Q: What does r2SCAN meta-GGA give for monoclinic Zr2ON2 (#9)?
A: The mean Zr Bader volume is 10.9 Å³, the mean O Bader volume is 13.4 Å³ and the mean N Bader volume is 14.6 Å³.

Task: estimate the r²SCAN+rVV10 result for Tl3Sc3USe8 (R-3m).
Answer: mean Tl Bader volume 30.6 Å³, mean Sc Bader volume 10.9 Å³, mean U Bader volume 20.4 Å³ and mean Se Bader volume 33.4 Å³